First-principles data

[r²SCAN+U] columbite Nb2CoO6, at a temperature of 300 K: a-axis lattice thermal conductivity = 4.8 W/(m·K), κL,b = 4.9 W/(m·K), lattice thermal conductivity along the c axis = 6.9 W/(m·K)
[DFT-r2SCAN] tetragonal CdAg2O4 in I4_1/a, at a temperature of 600 K: lattice component of thermal conductivity (κl) = 3.2 W/(m·K), isotopically pure lattice thermal conductivity = 3.3 W/(m·K), lattice contribution to the thermal conductivity with 100 nm grains = 2.7 W/(m·K), phonon thermal diffusivity Dph = 1.0 mm²/s, CV = 3.15 MJ/(m³ K), heat-capacity-weighted anharmonic linewidth (% of frequency) = 3.6